Computed values

SevenNet-l3i5 (machine-learned potential) run on CuMgP [P6₃mc] finished: unit cell volume = 91.55 Å³, number of atoms in the cell = 6
Stillinger-Weber (force field) run on Cd3Zn2STe4 [Cm] finished: unit cell volume = 593.6 Å³, number of formula units Z = 2